Simulation summary

Formula  Symmetry  Method  Remark  Result
Sn2Ir3Ce  #183  r2SCAN meta-GGA  -  largest local moment 0.84 Bohr magnetons; saturation magnetization 0.00 T; abs(P(EF)) 0.00 %; energy gain of the FM state over the most stable alternative spin configuration -10 meV per magnetic atom
Ru7Np4Sb6  #229  r2SCAN meta-GGA  -  largest local moment 3.60 Bohr magnetons; saturation magnetization 0.50 T; abs(P(EF)) 59 %; energy gain of the FM state over the most stable alternative spin configuration 14 meV per magnetic atom
FeZrSi  #62  r2SCAN meta-GGA  -  largest local moment 2.35 Bohr magnetons; saturation magnetization 0.51 T; abs(P(EF)) 44 %; energy gain of the FM state over the most stable alternative spin configuration 26 meV per magnetic atom
BeFe2CeB5  #44  r2SCAN meta-GGA  -  largest local moment 1.79 Bohr magnetons; saturation magnetization 0.00 T; abs(P(EF)) 0.00 %; energy gain of the FM state over the most stable alternative spin configuration -33 meV per magnetic atom
Ba3ThN2Br  R3m  r2SCAN+rVV10  the magnetic order is undecided  largest local moment 0.16 Bohr magnetons; saturation magnetization 0.06 T; abs(P(EF)) 94 %
Pt2Ni  #62  r2SCAN meta-GGA  -  largest local moment 1.10 Bohr magnetons; saturation magnetization 0.45 T; abs(P(EF)) 37 %; energy gain of the FM state over the most stable alternative spin configuration 31 meV per magnetic atom
Sr8Ca15VSb16  Cm  HSEsol  -  largest local moment 2.66 Bohr magnetons; saturation magnetization 0.03 T
IrCu2Sr2O5  #2  r2SCAN meta-GGA  the magnetic order is undecided  largest local moment 0.47 Bohr magnetons; saturation magnetization 0.09 T; abs(P(EF)) 79 %; energy gain of the FM state over the most stable alternative spin configuration -1 meV per magnetic atom
orthorhombic cobalt monophosphide  -  r2SCAN meta-GGA  -  largest local moment 0.31 Bohr magnetons; saturation magnetization 0.15 T; abs(P(EF)) 53 %; energy gain of the FM state over the most stable alternative spin configuration 6.8 meV per magnetic atom
Mn3Co2Ge5  P6/mmm  r2SCAN meta-GGA  -  largest local moment 2.38 Bohr magnetons; saturation magnetization 0.18 T; abs(P(EF)) 3 %; energy gain of the FM state over the most stable alternative spin configuration -12 meV per magnetic atom
Ga2CoO5  #12  r2SCAN+U  -  largest local moment 0.61 Bohr magnetons; saturation magnetization 0.00 T; energy gain of the FM state over the most stable alternative spin configuration -14 meV per magnetic atom
CuFeHf2O6  P21/c  r2SCAN+U  -  largest local moment 3.68 Bohr magnetons; saturation magnetization 0.00 T; energy gain of the FM state over the most stable alternative spin configuration -129 meV per magnetic atom